DFT results

[DFT-r2SCAN] monoclinic Y6C3TeS2 (space group C2/m): volume = 20.2 Å³/atom
[DFT-r2SCAN] orthorhombic ZrGaSr2S5 (space group Cmc21): log moment slope with log volume = 2.34, hydrostatic bulk modulus = 51.5 GPa